Simulation summary

KScTe₂ [R-3m, no. 166]
functional: AM05
formation energy: -1.2 eV/atom